TiNb4 (C2/m); HSE06; cell volume (Z = 2): 176.8 Å³
sphalerite (ZnS); PBE; cell volume V (8 atoms): 161.0 Å³
C6N4 (P-43m); HSE06+D3; volume of the conventional unit cell (Z = 2): 127.6 Å³
Ce4H(NH2)3N4 (Pm); PBEsol; unit-cell volume (Z = 1): 192.2 Å³
MgY2In (Fm-3m); PET-OMAD-S (machine-learned potential); conventional cell volume (Z = 4): 410.7 Å³
PbZnCd2Se2Te2 (Cm); rev-vdW-DF2; conventional cell volume: 513.2 Å³; number of formula units Z: 2; volume per atom: 32.08 Å³
HoPt4Au2Tl (I4/mmm); vdW-DF3-opt2; unit cell volume: 280.0 Å³; number of formula units Z: 2
Pb4Te2Br3Cl (Cm); LDA; unit cell volume: 632.5 Å³; number of atoms in the cell: 20; volume per atom: 31.62 Å³
TaNb2Mo3 (Pmma); SevenNet-0 (machine-learned potential); volume of the conventional unit cell: 203.9 Å³; number of atoms in the cell: 12; volume per atom: 16.99 Å³
USi2 (I41/amd); MACE-MPA-0 (a learned potential that was trained on PBE), at its own relaxed structure and not DFT's; unit cell volume: 215.2 Å³; number of formula units Z: 4
CuS2 (Pa-3); r2SCAN; unit-cell volume: 193.6 Å³; number of atoms in the cell: 12
RbKNaRhH6 (P3m1); PBEsol; cell volume V: 169.8 Å³; number of atoms in the cell: 10
TiGeO4 (Cmmm); r2SCAN+rVV10; unit-cell volume: 117.8 Å³; number of atoms in the cell: 12
Mg3Cu6Al2Ga (C2/m); optPBE-vdW; volume of the unit cell (24 atoms): 348.9 Å³
InAl2P2Sb (I-4m2); PET-OMAD-S (machine-learned potential); unit cell volume (12 atoms): 296.7 Å³
Co7Ag3 (Amm2); EAM (force field); volume of the unit cell (Z = 2): 261.4 Å³